First-principles data

tetragonal Ca2GeSiN4 in No. 82, bismuth on the silicon site, 1 in 4 / revM11 / computed highest occupied to lowest unoccupied eigenvalue gap 5.702 eV / total magnetic moment per cell 1 μB / max. atomic spin moment ms 0.176 μB
hexagonal Sr3ZnAl4 in No. 186 / DFT (r2SCAN) / V/N 26.1 Å³ per atom
monoclinic Zr4Rh3Pt in No. 6 / DFT (r2SCAN) / avg. Im ε_inter for λ from 800 to 2500 nm 36
Mg4Ni in Ibam / DFT (r2SCAN) / electric field gradient (EFG) Vzz at nickel nuclei -4.71 ×10²¹ V/m² / Ni-site field-gradient asymmetry parameter 0.25 / magnitude of e²qQ/h at the Ni site 18.5 MHz / highest NQR transition frequency for Ni 9.32 MHz
hexagonal NiFeTe3 in No. 188 / DFT (r2SCAN) / V/N 22.1 Å³ per atom
tetragonal Ba2AuSn in No. 123 / DFT (r2SCAN) / shear modulus of elasticity 16.8 GPa / elastic modulus 42.9 GPa / Poisson's ratio 0.28 / volumetric mass density 7.06 g cm⁻³ / bulk modulus −V(∂P/∂V) 31.6 GPa / universal anisotropy index A^U 0.17
orthorhombic ordered Ge0.2Si0.8C in No. 44 / PET-OMAD-S (machine-learned potential) / Hill shear modulus 165.0 GPa / Young's modulus (Voigt–Reuss–Hill average) 390.6 GPa / Hill-averaged Poisson ratio 0.183 / empirical-model Hv 24.92 GPa / polycrystalline P-wave velocity 10.55 km s⁻¹ / S-wave velocity of the polycrystalline material 6.570 km s⁻¹
2H-MoS2 in No. 194, tantalum on the molybdenum site paired with nitrogen on the sulfur site / hybrid DFT (HSE06) (remark: shallow levels aren't counted) / most positive stable charge state 0 e / lower limit of the stable charge-state range -2 e
tetragonal ScZrN2 in No. 141 / DFT (r2SCAN) / formation energy from the elements -2.10 eV atom⁻¹
tetragonal Hf2Mo2C3 in No. 139 / DFT (PBEsol) (remark: without LO-TO splitting) / ω_max(Γ) 761 cm⁻¹
orthorhombic BaPdIn2 in No. 63 / DFT (r2SCAN) / elastic stiffness C11 89.7 GPa / elastic stiffness C12 35.4 GPa / elastic stiffness C13 48.3 GPa / elastic stiffness C22 45.6 GPa / elastic stiffness C23 26.9 GPa / elastic stiffness C33 82.2 GPa
BiScTe3 in R3m, Zr on Sc's site, in the growth that favours it most / r2SCAN+rVV10 with HSE06 band edges / defect formation energy at mid-gap 0.52 eV